When CB electrons in BaY$_2$ZnO$_5$ [Pnma, #62] is calculated with HSE06 with spin–orbit coupling, the Seebeck coefficient at 300 K (doping 1e+18 per cm³) is -518 μV/K, the Seebeck coefficient at 300 K (doping 1e+19 per cm³) is -325 μV/K, the Seebeck coefficient at 300 K (doping 1e+20 per cm³) is -164 μV/K and the Seebeck coefficient at 300 K (doping 1e+21 per cm³) is -39 μV/K.

We ran DFT-r2SCAN on Ca$_2$Ru$_2$BP$_2$ [C2/m, #12] (remark: metallic, and in good metals electrons carry most of the heat) and found that its bulk over shear modulus is 2.02, its longitudinal sound speed is 5.69 km/s, its transverse sound speed is 3.11 km/s, its mean sound speed is 3.47 km/s, its Debye temperature is 396 K and its minimum lattice thermal conductivity is 0.97 W/(m K).

When Sc$_4$IrPd$_3$ [P4/mmm, #123] is calculated with DFT-r2SCAN, the resistivity from phonons at 300 K (along c) is 11.34 μΩ cm, the electron-phonon coupling constant λ is 0.260 and the electrons' mean free path at 300 K is 9.530 nm.

We ran DFT-HSE06 on Ca2VO3 [P-3m1] and found that its sizes of the largest moments within atomic spheres (V) is 2.24 μB.

We ran DFT-PBEsol on Sr3Ca3CoCu2Al3 [Cm] (at 1 GPa) and found that its lowest optical phonon at the zone centre (negative if imaginary) is 66.93 cm⁻¹.

We ran r²SCAN+rVV10 on P63/mmc MoSe2(0001) on Fm-3m SrF2(110) and found that its work of separation is 0.29 J/m², its shortest distance across is 3.27 Å and its interface dipole is 0.12 eV.

When Fe$_5$Co [P$\bar{3}$m1, #164] is calculated with DFT-HSE06, the computed band gap is 0.00 eV.

When NaMgRuCl$_6$ [P$\bar{3}$1c, #163] is calculated with DFT-r2SCAN, the field gradient Vzz (Cl) is 14.0 ×10²¹ V/m², the field gradient's asymmetry (Cl) is 0.67, the quadrupole coupling size (Cl) is 27.7 MHz and the highest NQR line (Cl) is 14.9 MHz.

We ran r²SCAN+rVV10 on scandium bromide [R$\bar{3}$, #148] and found that its volume is 29.9 Å³ per atom.

When Ag$_5$Zn$_3$ [Cmmm, #65] is calculated with DFT-r2SCAN, the absorption of a small sphere in water (400 to 700 nm) is 21 μm²/μm³ and the absorption of a small sphere in water (700 to 1350 nm) is 0.79 μm²/μm³.

When a random alloy of Cu3As0.875Sb0.125Se4 [I-42m] is calculated with DFT-r2SCAN, the volume is 21.6 Å³ per atom.

We ran MACE-MPA-0 (machine-learned potential) on hexagonal iron germanide (-3% biaxial strain parallel to (10$\bar{1}$0)) and found that its lowest optical phonon at the zone centre (negative if imaginary) is 127.8 cm⁻¹.

When MnPd$_2$ [C2/m, #12] is calculated with DFT-r2SCAN, the formation energy is -0.43 eV per atom.

When In3GaTe2Se2 [Cm] is calculated with MS0, the hole mass (harmonic mean over directions) is 0.253 m_e.

We ran DFT-r2SCAN on Mg$_2$RhPt [P4/mmm, #123] and found that its nearest neighbours (Mg–Rh) is 2.67 Å and its nearest neighbours (Mg–Pt) is 2.72 Å.

When monoclinic GeP [C2/m] is calculated with HSE06 with spin–orbit coupling, the undoped conductivity over relaxation time (600 K) is 0.00018 ×10¹⁸ per Ω m s and the undoped conductivity over relaxation time (900 K) is 0.012 ×10¹⁸ per Ω m s.

We ran evGW@r²SCAN on Na$_2$PtSe$_2$ [Cmc2$_1$, #36] (ε = +2.4% along [010], all other strain components zero) and found that its computed band gap is 2.33 eV.

We ran DFT-HSE06 on monoclinic silicon pyrophosphate [P2$_1$/c, #14] and found that its computed least direct gap is 8.24 eV and its computed band gap with spin-orbit coupling is 8.24 eV.

We ran DFT-r2SCAN on Ca$_5$BC$_4$Cl$_3$ [Cmcm, #63] and found that its mean electron effective mass is 0.83 electron masses.

When CaSnO3 [Cmcm] is calculated with DFT-r2SCAN, the elastic constant (C11) is 365 GPa, the elastic constant (C12) is 64.4 GPa, the elastic constant (C13) is 50.6 GPa, the elastic constant (C22) is 228 GPa, the elastic constant (C23) is 111 GPa and the elastic constant (C33) is 309 GPa.

We ran r²SCAN+rVV10 on TlCeTe$_2$ [R$\bar{3}$m, #166] and found that its energy above hull is 0.0 meV/atom, its cohesive energy is 4.17 eV/atom, its density is 6.79 g/cm³ and its formation energy with spin-orbit coupling is -1.204 eV/atom.

When Re$_3$Rh [P6$_3$/mmc, #194] is calculated with r²SCAN, from the optical spectrum, the plasma energy of the free electrons is 5.99 eV.

We ran r²SCAN+rVV10 with HSE06 band edges on CrB(010) on top of MgTiO$_3$(10$\bar{1}$4) (remark: this method failed a lab check: a barrier's change between two metals on one substrate) and found that its electron barrier is 1.12 eV and its hole barrier is 4.15 eV.

When ScGaH$_4$F$_2$ [I4/mmm, #139] is calculated with SevenNet-0 (machine-learned potential), the lowest optical phonon at the zone centre (negative if imaginary) is -417.7 cm⁻¹.